Crystal, Symmetry, Case, Method, Result, lab value
Ba2MgB2O6, No. 12, -, HSE06+BSE, exciton binding energy (lowest direct state) 0.797 eV; n_BSE(589 nm) 1.914, -
C2H12B2N2, No. 14, -, HSE06+BSE, exciton binding energy (lowest direct state) 1.375 eV; lowest dipole-allowed exciton energy 6.464 eV; n_BSE(589 nm) 1.756, -
GaVO4 (gallium vanadate), No. 63, -, HSE06+BSE, exciton binding energy (lowest direct state) 1.128 eV; lowest dipole-allowed exciton energy 3.701 eV; n_BSE(589 nm) 2.147, -
BaBe2ZnB2O6F2, No. 147, at 8 GPa, HSE06+BSE, exciton binding energy (lowest direct state) 1.346 eV; n_BSE(589 nm) 1.779, -
ZrO2 (zirconium dioxide), No. 29, -1.5% biaxial strain in the (010) plane, HSE06+BSE, exciton binding energy (lowest direct state) 0.517 eV; lowest dipole-allowed exciton energy 5.253 eV; n_BSE(589 nm) 2.344, unstrained ZrO2 (phase not stated): refractive index 2.2 (average index)
SnWO5, No. 5, -, G0W0+BSE, exciton binding energy (lowest direct state) 0.724 eV; lowest dipole-allowed exciton energy 3.933 eV; n_BSE(589 nm) 2.222, -
InVO4, Cmcm, +2.25% shear strain between [010] and [001], G0W0+BSE, exciton binding energy (lowest direct state) 1.107 eV; lowest dipole-allowed exciton energy 4.455 eV; n_BSE(589 nm) 2.020, -
BaC4O4 (barium squarate), No. 141, -, HSE06+BSE, exciton binding energy (lowest direct state) 2.915 eV; lowest dipole-allowed exciton energy 4.357 eV; n_BSE(589 nm) 1.727, -
antifluorite rubidium monoxide, No. 225, -, HSE06+BSE, exciton binding energy (lowest direct state) 0.616 eV; lowest dipole-allowed exciton energy 2.731 eV; n_BSE(589 nm) 2.160, -
C8H14O4, No. 1, +0.5% biaxial strain in the (010) plane, HSE06+BSE, exciton binding energy (lowest direct state) 4.095 eV; lowest dipole-allowed exciton energy 5.886 eV; n_BSE(589 nm) 1.647, -
C6H16O14, No. 2, at 2 GPa, G0W0+BSE, exciton binding energy (lowest direct state) 1.244 eV; n_BSE(589 nm) 1.625, -
PbGe2F6, No. 12, -, HSE06+BSE, exciton binding energy (lowest direct state) 0.857 eV; lowest dipole-allowed exciton energy 3.738 eV; n_BSE(589 nm) 2.052, -